Y2Al2Sn (space group P4/mbm) by DFT (r2SCAN) => avg. Bader charge (Y) 1.46 e, avg. Bader charge (Al) -0.78 e, avg. Bader charge (Sn) -1.37 e
FeOF (space group #31) by r2SCAN+U => Fe 3d PDOS per atom integrated over occupied states 5.6, occupied Fe 3d band center relative to the valence band maximum -5.35 eV, O 2p PDOS per atom integrated over occupied states 5.1, occupied O 2p band center relative to the valence band maximum -2.28 eV, F 2p PDOS per atom integrated over occupied states 5.7, occupied F 2p band center relative to the valence band maximum -4.03 eV
Al5N2PAs2 (space group R3m) by TASK => calculated electronic band gap 0.39 eV
RuNbO₅ (space group #14) by r2SCAN+rVV10 => volume per atom 11.2 Å³ per atom
monoclinic HfO2 (space group P21/c), Al on Hf's site next to S on O's site by hybrid DFT (HSE06) (remark: a level of Al_Hf–S_O may be missing) => metastable (4+/3+) level relative to the valence band maximum 0.17 eV, metastable (4+/3+) level's depth below the conduction band minimum 5.52 eV, metastable (3+/2+) level relative to the valence band maximum 3.48 eV, metastable (3+/2+) level's depth below the conduction band minimum 2.21 eV, metastable (2+/+) level relative to the valence band maximum 1.61 eV, metastable (2+/+) level's depth below the conduction band minimum 4.08 eV
Ca2(BO3)Cl (space group P21/c), at 300 K by DFT (r2SCAN) => median mean free path of heat carriers 20 nm, median group velocity of heat-carrying phonons 3.1 km/s, thermal-conductivity-weighted median phonon lifetime 6.1 ps
ordered LaGa₀.₅Al₀.₅O₃ (space group #12), 600 K by DFT (r2SCAN) => 50% quantile of the κ_L-weighted phonon frequency distribution for a 100 nm grain size 123 cm-1, 90% quantile of the κ_L-weighted phonon frequency distribution for a 100 nm grain size 512 cm-1
CaAg2P4O12 (space group P4/nbm) by DFT (r2SCAN) => E_hull 7 meV atom⁻¹, crystal binding energy relative to isolated atoms 5.10 eV per atom, ρ 3.93 g/cm³